We ran r²SCAN on GaMnSi [I4/mmm, tetragonal] and found that its colour CIELAB (L*) is 70, its colour CIELAB (a*) is -4, its colour CIELAB (b*) is -2 and its colour CIELAB (C*) is 5.

When Li2FeAlO4 [C2221] is calculated with r2SCAN+U, the energy of formation is -2.45 eV per atom.

When RuLaSb2 [P4/nmm, tetragonal] is calculated with r2SCAN+rVV10, the shear modulus is 48 GPa and the Young's modulus is 120 GPa.

When electrons in the conduction band of ordered SnSe1.5S0.5 [P-1, triclinic] is calculated with r2SCAN + SOC (remark: The undoped crystal's own electrons and holes change the coefficient by 10 μV/K or more up to 10¹⁸ per cm³ at 600 K and up to 10¹⁹ at 900 K, and the second set's often at heavier doping and lower temperature too. Those values hang on the gap, and on giving electrons and holes the same relaxation time. r2SCAN usually makes a gap too narrow. HSE06 gives these bands a gap of 1.06 eV), the Seebeck coefficient at 600 K (doping 1e+18 per cm³) is -543 μV/K, the Seebeck coefficient at 600 K (doping 1e+19 per cm³) is -362 μV/K, the Seebeck coefficient at 600 K (doping 1e+20 per cm³) is -176 μV/K and the Seebeck coefficient at 600 K (doping 1e+21 per cm³) is -47 μV/K.

We ran r²SCAN on TaCoNi6 [P4/mmm] and found that its volume is 11.4 Å³ per atom.

When the rutile RuO2(110)/orthorhombic TiSi(001) interface is calculated with r2SCAN+rVV10, the work of separation is 3.35 J/m², the shortest distance across is 1.68 Å and the contact potential is 1.60 eV.

When Al4AuYSi2 [R-3m, rhombohedral] is calculated with r²SCAN, the mean interband ε2 from 800 to 2500 nm is 15.

We ran HSE06 + SOC on p-type conduction in Ca4O3F2 [C2/m, monoclinic] and found that its Seebeck coefficient at 900 K (doping 1e+18 per cm³) is 808 μV/K, its Seebeck coefficient at 900 K (doping 1e+19 per cm³) is 609 μV/K, its Seebeck coefficient at 900 K (doping 1e+20 per cm³) is 412 μV/K and its Seebeck coefficient at 900 K (doping 1e+21 per cm³) is 218 μV/K.